{"compound": "Ca2YAgS4", "space_group": "P2/m", "method": "r²SCAN", "isochoric heat capacity (50 K) [J/(mol K)]": 55.2, "isochoric heat capacity (100 K) [J/(mol K)]": 120.0, "isochoric heat capacity (200 K) [J/(mol K)]": 172.0, "isochoric heat capacity (298 K) [J/(mol K)]": 186.4, "isochoric heat capacity (600 K) [J/(mol K)]": 196.0, "isochoric heat capacity (1000 K) [J/(mol K)]": 198.4}
{"compound": "NiPt", "space_group": "Pm-3m", "system": "double counting: fixed, bands: pbesol, kelvin: 600", "experiment": "Pt0.5Ni0.5 (alloy, disordered fcc, Fm-3m): band gap = 0 eV (a metal, no gap), Sommerfeld coefficient = 12.81 mJ/(mol K²) (polycrystal, disordered, low-temperature specific heat)", "method": "PBEsol+DMFT at 600 K with a fixed double counting, paramagnetic", "paramagnet's gap by DMFT [eV]": 0.0, "mass enhancement by DMFT": 1.42, "electronic heat capacity coefficient γ by DMFT, per formula unit [mJ/(mol K²)]": 13.4, "paramagnet's largest lasting local moment along one axis by DMFT [μB]": 0.28, "largest instantaneous local moment along one axis by DMFT [μB]": 1.07}
{"compound": "Eu2CdTl", "space_group": "Fm-3m", "method": "r²SCAN", "energy above hull [meV/atom]": 0.0, "cohesive energy [eV/atom]": 2.36, "states at Fermi level [per eV per atom]": 0.73, "unenhanced Sommerfeld coefficient [mJ/(mol K²)]": 6.84, "density [g/cm³]": 8.48, "formation energy with spin-orbit coupling [eV/atom]": -0.508}
{"compound": "amorphous Al39B32Si29 oxynitride with 49% N", "method": "r2SCAN+rVV10", "remark": "a learned potential made the glass", "vibrational entropy at 300 K [k_B per atom]": 1.34, "zero-point energy [meV/atom]": 111}
{"compound": "Pt4Ag2Au5", "space_group": "P-1", "method": "r²SCAN", "energy above hull [meV/atom]": 21, "cohesive energy [eV/atom]": 4.16, "states at Fermi level [per eV per atom]": 0.38, "unenhanced Sommerfeld coefficient [mJ/(mol K²)]": 9.8, "density [g/cm³]": 18.04, "formation energy with spin-orbit coupling [eV/atom]": -0.016}
{"compound": "α-Ta5Si3", "space_group": "I4/mcm", "experiment": "standard entropy = 280.9 J/(mol K) (298 K)", "method": "r²SCAN", "vibrational entropy (50 K) [J/(mol K)]": 16.0, "vibrational entropy (100 K) [J/(mol K)]": 65.6, "vibrational entropy (200 K) [J/(mol K)]": 155.2, "vibrational entropy (298 K) [J/(mol K)]": 221.6, "vibrational entropy (600 K) [J/(mol K)]": 352.0, "vibrational entropy (1000 K) [J/(mol K)]": 452.0}
{"compound": "MgHfRhZn", "space_group": "F-43m", "method": "r²SCAN", "energy above hull [meV/atom]": 81, "cohesive energy [eV/atom]": 4.23, "states at Fermi level [per eV per atom]": 0.54, "unenhanced Sommerfeld coefficient [mJ/(mol K²)]": 5.04, "density [g/cm³]": 9.33, "formation energy with spin-orbit coupling [eV/atom]": -0.480}
{"compound": "Ca2MgPt2Ga3", "space_group": "Cm", "method": "r²SCAN", "energy above hull [meV/atom]": 23, "cohesive energy [eV/atom]": 4.04, "states at Fermi level [per eV per atom]": 0.41, "unenhanced Sommerfeld coefficient [mJ/(mol K²)]": 7.68, "density [g/cm³]": 7.33, "formation energy with spin-orbit coupling [eV/atom]": -0.811}
{"compound": "TaFeN4", "space_group": "P21212", "method": "PBEsol+DMFT", "electronic heat capacity coefficient γ [mJ/(mol K²)]": 13.776}
{"compound": "PaFe2", "space_group": "Fd-3m", "method": "r2SCAN, harmonic, at constant volume", "harmonic heat capacity at 298 K by r2SCAN [J/(mol K)]": 71.1}
{"compound": "CsAgO", "space_group": "I4/mmm", "method": "r2SCAN+rVV10", "vibrational entropy (50 K) [J/(mol K)]": 25.5, "vibrational entropy (100 K) [J/(mol K)]": 54.9, "vibrational entropy (200 K) [J/(mol K)]": 93.9, "vibrational entropy (298 K) [J/(mol K)]": 119.7, "vibrational entropy (600 K) [J/(mol K)]": 169.2, "vibrational entropy (1000 K) [J/(mol K)]": 206.7}
{"compound": "LaNiCuGaSn", "space_group": "P4/nmm", "method": "r²SCAN", "energy above hull [meV/atom]": 8, "cohesive energy [eV/atom]": 4.27, "states at Fermi level [per eV per atom]": 0.49, "unenhanced Sommerfeld coefficient [mJ/(mol K²)]": 5.80, "density [g/cm³]": 7.70, "formation energy with spin-orbit coupling [eV/atom]": -0.559}
{"compound": "Ca2Au3In6", "space_group": "P-62m", "method": "r²SCAN", "energy above hull [meV/atom]": 55, "cohesive energy [eV/atom]": 3.11, "states at Fermi level [per eV per atom]": 0.31, "unenhanced Sommerfeld coefficient [mJ/(mol K²)]": 8.1, "density [g/cm³]": 8.21, "formation energy with spin-orbit coupling [eV/atom]": -0.506}
{"compound": "CoCu2Al2", "space_group": "I4mm", "system": "(110)-oriented surface, d_slab = 8.4 Å", "method": "PBEsol+DMFT", "electronic heat capacity coefficient γ [mJ/(mol K²)]": 13.015}
{"compound": "ScMgIr2Ga2", "space_group": "P-3m1", "method": "r²SCAN", "energy above hull [meV/atom]": 65, "cohesive energy [eV/atom]": 4.96, "states at Fermi level [per eV per atom]": 0.22, "unenhanced Sommerfeld coefficient [mJ/(mol K²)]": 3.18, "density [g/cm³]": 10.41, "formation energy with spin-orbit coupling [eV/atom]": -0.662}
{"compound": "La2MgIr4Sb3", "space_group": "P-4m2", "method": "r²SCAN", "energy above hull [meV/atom]": 39, "cohesive energy [eV/atom]": 5.33, "states at Fermi level [per eV per atom]": 0.41, "unenhanced Sommerfeld coefficient [mJ/(mol K²)]": 9.6, "density [g/cm³]": 11.23, "formation energy with spin-orbit coupling [eV/atom]": -0.741}